Computed values

Task: estimate the r2SCAN meta-GGA result for SrMg3Ga [P21/m] (remark: metallic, and in good metals electrons carry most of the heat).
Answer: B/G ratio 1.47, longitudinal speed of sound 4.78 km s⁻¹, S-wave velocity V_S 2.86 km s⁻¹, mean sound velocity v_m 3.16 km s⁻¹, Debye temperature 316 K and glass limit of κ_lat 0.66 W/(m·K)

Q: What does r2SCAN meta-GGA give for Sc4FeSb [C2/c] (remark: metallic, and in good metals electrons carry most of the heat)?
A: The B/G ratio is 2.31, the longitudinal speed of sound is 4.73 km s⁻¹, the S-wave velocity V_S is 2.48 km s⁻¹, the mean sound velocity v_m is 2.77 km s⁻¹, the Debye temperature is 295 K and the glass limit of κ_lat is 0.69 W/(m·K).

Q: What does r2SCAN meta-GGA give for Li3CeSb2 [P-3m1]?
A: The B/G ratio is 1.33, the longitudinal speed of sound is 4.20 km s⁻¹, the S-wave velocity V_S is 2.58 km s⁻¹, the mean sound velocity v_m is 2.85 km s⁻¹, the Debye temperature is 299 K and the glass limit of κ_lat is 0.65 W/(m·K).

Task: estimate the r2SCAN meta-GGA result for Y6P5Te [C2/m] (remark: metallic, and in good metals electrons carry most of the heat).
Answer: B/G ratio 1.43, longitudinal speed of sound 5.94 km s⁻¹, S-wave velocity V_S 3.57 km s⁻¹, mean sound velocity v_m 3.95 km s⁻¹, Debye temperature 409 K and glass limit of κ_lat 0.88 W/(m·K)

Task: estimate the r2SCAN meta-GGA result for Cu6GaO8 [Fm-3m].
Answer: B/G ratio 5.74, longitudinal speed of sound 6.04 km s⁻¹, S-wave velocity V_S 2.27 km s⁻¹, mean sound velocity v_m 2.58 km s⁻¹, Debye temperature 333 K and glass limit of κ_lat 1.1 W/(m·K)

Task: estimate the r2SCAN meta-GGA result for CeIr2B2C [I4/mmm] (remark: metallic, and in good metals electrons carry most of the heat).
Answer: B/G ratio 3.00, longitudinal speed of sound 5.32 km s⁻¹, S-wave velocity V_S 2.56 km s⁻¹, mean sound velocity v_m 2.87 km s⁻¹, Debye temperature 367 K and glass limit of κ_lat 1.1 W/(m·K)

Task: estimate the r2SCAN meta-GGA result for CoIn6Sn2 [P-62m] (remark: metallic, and in good metals electrons carry most of the heat).
Answer: B/G ratio 4.24, longitudinal speed of sound 2.95 km s⁻¹, S-wave velocity V_S 1.25 km s⁻¹, mean sound velocity v_m 1.42 km s⁻¹, Debye temperature 146 K and glass limit of κ_lat 0.37 W/(m·K)

Task: estimate the r2SCAN meta-GGA result for CaMg2F6 [C2/m].
Answer: B/G ratio 2.08, longitudinal speed of sound 6.42 km s⁻¹, S-wave velocity V_S 3.48 km s⁻¹, mean sound velocity v_m 3.88 km s⁻¹, Debye temperature 491 K and glass limit of κ_lat 1.3 W/(m·K)

Q: What does r2SCAN+rVV10 give for CaAs [P6_3/mmc] (remark: metallic, and in good metals electrons carry most of the heat)?
A: The B/G ratio is 1.55, the longitudinal speed of sound is 5.20 km s⁻¹, the S-wave velocity V_S is 3.06 km s⁻¹, the mean sound velocity v_m is 3.39 km s⁻¹, the Debye temperature is 342 K and the glass limit of κ_lat is 0.72 W/(m·K).

Q: What does r2SCAN meta-GGA give for CrRu6Al5 [Cmmm] (remark: metallic, and in good metals electrons carry most of the heat)?
A: The B/G ratio is 1.95, the longitudinal speed of sound is 6.88 km s⁻¹, the S-wave velocity V_S is 3.80 km s⁻¹, the mean sound velocity v_m is 4.23 km s⁻¹, the Debye temperature is 534 K and the glass limit of κ_lat is 1.4 W/(m·K).

Task: estimate the r2SCAN meta-GGA result for Pd4Pt3P2 [P-1] (remark: metallic, and in good metals electrons carry most of the heat).
Answer: B/G ratio 4.85, longitudinal speed of sound 4.26 km s⁻¹, S-wave velocity V_S 1.71 km s⁻¹, mean sound velocity v_m 1.94 km s⁻¹, Debye temperature 232 K and glass limit of κ_lat 0.69 W/(m·K)

Q: What does r2SCAN meta-GGA give for Sc4SbS3 [P6_3/mmc] (remark: metallic, and in good metals electrons carry most of the heat)?
A: The B/G ratio is 1.66, the longitudinal speed of sound is 6.33 km s⁻¹, the S-wave velocity V_S is 3.66 km s⁻¹, the mean sound velocity v_m is 4.06 km s⁻¹, the Debye temperature is 450 K and the glass limit of κ_lat is 1.1 W/(m·K).